Simulation summary

Crystal; Space group; Theory; Lowest optical phonon frequency at Γ (imaginary shown as negative) [cm^-1]; Coefficient of linear expansion at 300 K averaged over the three principal axes [ppm/K]; Macroscopic Grüneisen parameter at 300 K; Cp (300 K) [J/(mol K)]; Third-law entropy at 298.15 K [J/(mol K)]; experiment
SrAuO₂; C2/m, #12; PET-OMAD-S (machine-learned potential); 52.74; 11.35; 1.310; 86.24; 114.96; -
SrSi2-type barium disilicide (BaSi2); -; DFT-PBEsol; 54.51; 11.11; 1.269; 69.48; 98.07; BaSi2 (Pnma): linear thermal expansion coefficient = 8.2 10⁻⁶/K (293 to 923 K)